DFT results

* In12Ga4Ir2O15 in Pnn2: r2SCAN calculated least direct gap 1.87 eV, calculated band gap with spin-orbit coupling 1.83 eV
* trigonal In$_{2}$Mg$_{2}$Se$_{4}$S in P-3m1, no. 164: HSE06 calculated least direct gap 1.67 eV, calculated band gap with spin-orbit coupling 1.54 eV, calculated least direct gap with spin-orbit coupling 1.54 eV
* monoclinic Ce$_{2}$LaK$_{3}$S$_{6}$ in C2/m, no. 12: HSE06 calculated least direct gap 3.00 eV
* Cs2ZrI2Br4 in I4/mmm: HSE06 calculated least direct gap 3.15 eV, calculated band gap with spin-orbit coupling 2.89 eV, calculated least direct gap with spin-orbit coupling 2.89 eV
* K3Bi5Cu2S10 in Pnnm: HSE06 calculated least direct gap 1.58 eV, calculated band gap with spin-orbit coupling 1.12 eV, calculated least direct gap with spin-orbit coupling 1.12 eV
* triclinic Co$_{2}$P$_{2}$O$_{7}$ (cobalt pyrophosphate) in P-1, no. 2: GW (G0W0 from r2SCAN) calculated least direct gap 4.83 eV, calculated band gap with spin-orbit coupling 4.77 eV, quasiparticle weight at valence top 0.72, quasiparticle weight at conduction bottom 0.71
* monoclinic YbKSiS$_{4}$ in P2$_{1}$, no. 4: HSEsol calculated least direct gap 2.07 eV
* BaMgGe in P63/mmc: HSE06 calculated least direct gap 0.25 eV, calculated band gap with spin-orbit coupling 0.19 eV, calculated least direct gap with spin-orbit coupling 0.19 eV
* orthorhombic SrO$_{2}$ (strontium peroxide) in Immm, no. 71: HSE06 calculated least direct gap 4.35 eV, calculated band gap with spin-orbit coupling 4.21 eV
* tetragonal CeCa$_{2}$NaO$_{4}$ in I4/mmm, no. 139: HSE06 calculated least direct gap 2.53 eV
* La2Fe2O5S2 in C2/m: HSE06 calculated least direct gap 2.93 eV
* TlPaOBr4 in C2/m: r2SCAN+rVV10 calculated least direct gap 2.37 eV, calculated band gap with spin-orbit coupling 2.01 eV